DFT results

[r2SCAN+D3(BJ)] Nb3Ge2 (space group P4/mbm): conventional cell volume (10 atoms) = 164.8 Å³
[DFT (PBEsol)] W₃Mo₂ (space group Fmmm, no. 69): conventional cell volume = 311.5 Å³, number of formula units Z = 4
[HSE06 hybrid DFT] GaB2P3 (space group P3m1): conventional cell volume (Z = 1) = 85.35 Å³
[PBE+U] TbEuNi₂B₈ (space group I4/mmm, no. 139): conventional cell volume = 498.2 Å³, number of formula units Z = 4
[PET-OMAD-S (machine-learned potential)] Ba₃In₂Bi₄ (space group C2/m, no. 12): conventional cell volume = 671.6 Å³, number of formula units Z = 2
[r2SCAN meta-GGA] Fe₂Co₃Pt₂ (space group C2/m, no. 12) (remark: doubtful: it relaxed to a cell whose proportions differ from the given one's by over 8%): conventional cell volume (Z = 2) = 178.6 Å³
[DFT (PBEsol)] GeSiC₂ (space group R3m, no. 160): conventional cell volume (hexagonal axes) = 133.3 Å³, number of formula units Z = 3, volume per atom = 11.11 Å³
[MACE-MPA-0 (machine-learned potential)] Sr2ZrHfO6 (space group P4/mmm): conventional cell volume (10 atoms) = 144.9 Å³